Task: estimate the r2SCAN+U+rVV10 result for FeOF (space group Pmn2_1, #31).
Answer: total spin moment 0.00 μB per formula unit